DFT-r2SCAN run on Ag2PdO3 in #8 finished: volume of the unit cell = 321.1 Å³, number of atoms in the cell = 24
DFT-PBEsol run on FePt4Zn in #123 finished: volume of the unit cell (Z = 1) = 84.74 Å³, volume per atom = 14.12 Å³
DFT-PBEsol run on Cd2Zn2SSe3 in #38 finished: volume of the unit cell (16 atoms) = 387.9 Å³, volume per atom = 24.25 Å³
DFT-PBE run on Cs6GaSb3 in P21/m finished: volume of the unit cell (Z = 2) = 939.4 Å³